Calculated properties

compound, symmetry, case, method, remark, result
monoclinic Hf2PtSe3Te3, Cm, -1% axial strain in the [010] direction, rVV10, -, frequency of the lowest Γ-point optical mode (negative values denote imaginary frequencies) 39.97 cm-1
wurtzite-derived Zn3MoN4, -, -, GGA-PBEsol, -, frequency of the lowest Γ-point optical mode (negative values denote imaginary frequencies) 104.2 cm-1; one-third of the trace of the high-frequency dielectric tensor 7.808; directionally averaged long-wavelength refractive index 2.794
monoclinic Tl3TeBr, C2/m, "(100) in-plane biaxial strain of +3%, no out-of-plane cell relaxation", GGA-PBEsol, -, frequency of the lowest Γ-point optical mode (negative values denote imaginary frequencies) 16.39 cm-1
cubic antiperovskite K3OI, -, -, SevenNet-0 (machine-learned potential), -, frequency of the lowest Γ-point optical mode (negative values denote imaginary frequencies) 64.11 cm-1
cubic Hf3Bi, Pm-3n, -, PET-OMAD-S (machine-learned potential), -, frequency of the lowest Γ-point optical mode (negative values denote imaginary frequencies) 56.90 cm-1
chalcopyrite CuTlTe2, -, -0.5% equibiaxial strain in (001), GGA-PBEsol, -, frequency of the lowest Γ-point optical mode (negative values denote imaginary frequencies) 36.47 cm-1
monoclinic Rb2CsKAg4S4, C2/m, -, GGA-PBEsol, -, frequency of the lowest Γ-point optical mode (negative values denote imaginary frequencies) 45.37 cm-1
rhombohedral BaCdS2O8, R-3, -, MACE-MPA-0 (machine-learned potential), -, frequency of the lowest Γ-point optical mode (negative values denote imaginary frequencies) 67.66 cm-1
trigonal W3VSi2C6, P3m1, P = 5 GPa, GGA-PBEsol, -, frequency of the lowest Γ-point optical mode (negative values denote imaginary frequencies) 26.54 cm-1
HfSnS2Se2, Pm, -, rVV10, -, frequency of the lowest Γ-point optical mode (negative values denote imaginary frequencies) 47.50 cm-1
monoclinic ordered Rb0.5Na0.5O3, C2/m, -, HSE, -, frequency of the lowest Γ-point optical mode (negative values denote imaginary frequencies) -97.27 cm-1
rhombohedral InGa4AsBi4, R3m, -, r²SCAN, "metallic, and in good metals electrons carry most of the heat; the lattice part leaves out scattering by electrons, so may be too high", "frequency of the lowest Γ-point optical mode (negative values denote imaginary frequencies) 21.65 cm-1; κ_L (⊥ c, 300 K) 3.853 W m-1 K-1"
cubic RbCsS, F-43m, -, PET-MAD-S 1.6 (machine-learned potential), -, frequency of the lowest Γ-point optical mode (negative values denote imaginary frequencies) 68.98 cm-1
monoclinic BaNi2Si2, C2/m, -, GGA-PBEsol, -, frequency of the lowest Γ-point optical mode (negative values denote imaginary frequencies) 44.45 cm-1; electron-phonon coupling constant λ 0.246; electronic mean free path ℓ at 300 K 8.637 nm
trigonal HfSnPtS6, P3m1, -, r²SCAN+rVV10, -, frequency of the lowest Γ-point optical mode (negative values denote imaginary frequencies) 22.14 cm-1
monoclinic VOCl2Br, C2/m, -, HSE06+D3(BJ), -, frequency of the lowest Γ-point optical mode (negative values denote imaginary frequencies) -544.5 cm-1